First-principles data

compound, space group, theory, remark, result, measured
tetragonal Rh₆RuFe, No. 123, DFT-r2SCAN, -, energy above the ground-state hull 18 meV/atom; E_coh 5.50 eV per atom; total DOS at the Fermi energy 0.83 per eV per atom; bare linear specific-heat coefficient γb 15.68 mJ/(mol K²); density ρ 11.84 g/cm³, -
a-Zr₆₂N₃₈, -, DFT-r2SCAN, a learned potential made the glass; some cells are partly ordered, D(EF) 0.49 per eV per atom; bare Sommerfeld coefficient 1.4 ×10⁻⁴ k_B/K per atom, -
orthorhombic Au₃W₂P₅, No. 31, "PET-MAD, harmonic, on a structure that the potential relaxed and DFT didn't", -, upper edge divided by lower edge of the lowest-frequency gap in the phonon spectrum computed with a machine-learning force field (1 without a gap) 1.04; EZP (ML potential) 40.3 meV/atom; MLIP vibrational entropy S_vib at 298 K 317 J/(mol K), -
monoclinic Cu₃Y₃Si, No. 12, DFT-r2SCAN, -, energy above the ground-state hull 43 meV/atom; E_coh 4.51 eV per atom; total DOS at the Fermi energy 0.65 per eV per atom; bare linear specific-heat coefficient γb 10.78 mJ/(mol K²); density ρ 5.70 g/cm³, -
orthorhombic Rb₃Al₂P₃O₁₂, No. 36, DFT-r2SCAN, -, isochoric heat capacity CV at T = 50 K 102 J/(mol K); isochoric heat capacity CV at T = 100 K 178 J/(mol K); isochoric heat capacity CV at T = 200 K 272 J/(mol K); isochoric heat capacity CV at T = 298 K 336 J/(mol K); isochoric heat capacity CV at T = 600 K 432 J/(mol K); isochoric heat capacity CV at T = 1000 K 472 J/(mol K), -
Ag6MnF12, R-3, r²SCAN+U, -, vibrational entropy at 50 K 108 J/(mol K); vibrational entropy at 100 K 258 J/(mol K); vibrational entropy at 200 K 488 J/(mol K); vibrational entropy at 298 K 652 J/(mol K); vibrational entropy at 600 K 965 J/(mol K); vibrational entropy at 1000 K 1203 J/(mol K), -
tetragonal Bi₅In₂Ba₂, No. 123, r²SCAN+rVV10, -, energy above the ground-state hull 62 meV/atom; E_coh 3.01 eV per atom; total DOS at the Fermi energy 0.58 per eV per atom; bare linear specific-heat coefficient γb 12.24 mJ/(mol K²); density ρ 8.51 g/cm³; SOC-corrected formation energy -0.523 eV per atom, -
rhombohedral copper gallium telluride (CuGaTe₂), No. 160, r²SCAN+rVV10, -, energy above the ground-state hull 61 meV/atom; E_coh 3.30 eV per atom; total DOS at the Fermi energy 0.14 per eV per atom; bare linear specific-heat coefficient γb 1.32 mJ/(mol K²); density ρ 5.96 g/cm³; SOC-corrected formation energy -0.252 eV per atom, "CuGaTe2 (I-42d): cohesive energy 3.239 eV per atom (heat of atomization), formation enthalpy -168.2 kJ/mol; CuGaTe2 (chalcopyrite, I-42d): density 5.95 g/cm³ (298 K)"
a-SnO₂-MgO-GeO₂ (molar ratio 60:24:16), -, r²SCAN+rVV10, a learned potential made the glass, lattice vibrational entropy at 300 K 2.25 k_B per atom; ZPE 71.2 meV/atom, -
tetragonal AgCuPd₄, No. 123, DFT-r2SCAN, -, energy above the ground-state hull 7 meV/atom; E_coh 3.92 eV per atom; total DOS at the Fermi energy 0.89 per eV per atom; bare linear specific-heat coefficient γb 12.54 mJ/(mol K²); density ρ 11.23 g/cm³, -
monoclinic Mn₉Nd₇O₂₈, No. 6, "r²SCAN+U, quasi-harmonic to first order, at constant pressure, with the electrons' part, if any", -, "CP (r²SCAN+U, T = 300 K) 849 J/(mol K)", -
AgRuF6, R-3, DFT-r2SCAN, -, isochoric heat capacity CV at T = 50 K 53.6 J/(mol K); isochoric heat capacity CV at T = 100 K 95.2 J/(mol K); isochoric heat capacity CV at T = 200 K 142.4 J/(mol K); isochoric heat capacity CV at T = 298 K 165.6 J/(mol K); isochoric heat capacity CV at T = 600 K 189.6 J/(mol K); isochoric heat capacity CV at T = 1000 K 196.0 J/(mol K), -
orthorhombic AlCo₃Nb₂, No. 65, PBEsol+DMFT, -, electronic heat capacity coefficient 21.072 mJ/(mol K²), -
Y5Ga2As, I4/mcm, DFT-r2SCAN, -, energy above the ground-state hull 85 meV/atom; E_coh 4.42 eV per atom; total DOS at the Fermi energy 0.65 per eV per atom; bare linear specific-heat coefficient γb 12.32 mJ/(mol K²); density ρ 5.45 g/cm³, -
orthorhombic iron diarsenide (FeAs₂), No. 58, DFT-r2SCAN, -, vibrational entropy at 50 K 3.0 J/(mol K); vibrational entropy at 100 K 17.1 J/(mol K); vibrational entropy at 200 K 50.1 J/(mol K); vibrational entropy at 298 K 75.6 J/(mol K); vibrational entropy at 600 K 124.8 J/(mol K); vibrational entropy at 1000 K 162.6 J/(mol K), "standard entropy 80.06 J/(mol K) (loellingite, 298 K)"
L21 AlCo₂Ti, -, PBEsol+DMFT, -, electronic heat capacity coefficient 17.468 mJ/(mol K²), -
monoclinic MnCuAg₂O₄, No. 10, r²SCAN+U, -, vibrational entropy at 50 K 18.4 J/(mol K); vibrational entropy at 100 K 54.4 J/(mol K); vibrational entropy at 200 K 124.0 J/(mol K); vibrational entropy at 298 K 181.6 J/(mol K); vibrational entropy at 600 K 304.0 J/(mol K); vibrational entropy at 1000 K 401.6 J/(mol K), -
rhombohedral NiV, No. 166, PBEsol+DMFT, -, electronic heat capacity coefficient 5.702 mJ/(mol K²), -
trigonal Ru₂BaO₆, No. 162, PBEsol+DMFT, -, electronic heat capacity coefficient 10.890 mJ/(mol K²), -
Ca2Ru2BP2, C2/m, DFT-r2SCAN, -, energy above the ground-state hull 53 meV/atom; E_coh 5.14 eV per atom; total DOS at the Fermi energy 0.29 per eV per atom; bare linear specific-heat coefficient γb 4.76 mJ/(mol K²); density ρ 4.74 g/cm³, -
tetragonal PdFeYGe₂, No. 119, DFT-r2SCAN, -, energy above the ground-state hull 36 meV/atom; E_coh 4.76 eV per atom; total DOS at the Fermi energy 0.39 per eV per atom; bare linear specific-heat coefficient γb 4.55 mJ/(mol K²); density ρ 7.48 g/cm³, -
Na14Cu7Ti5Sn2O28, C2/m, "a learned potential, harmonic, at constant volume, without any electrons' part, on a structure that the potential relaxed and DFT didn't", -, "constant-volume heat capacity CV at 298 K (MLIP, harmonic approximation) 1114 J/(mol K)", -
trigonal Co₂MgYGe₂, No. 164, DFT-r2SCAN, -, energy above the ground-state hull 75 meV/atom; E_coh 4.26 eV per atom; total DOS at the Fermi energy 0.49 per eV per atom; bare linear specific-heat coefficient γb 6.96 mJ/(mol K²); density ρ 6.42 g/cm³, -
monoclinic Ru₃NiP₈, No. 10, DFT-r2SCAN, -, energy above the ground-state hull 40 meV/atom; E_coh 4.81 eV per atom; total DOS at the Fermi energy 0.31 per eV per atom; bare linear specific-heat coefficient γb 8.9 mJ/(mol K²); density ρ 5.87 g/cm³, -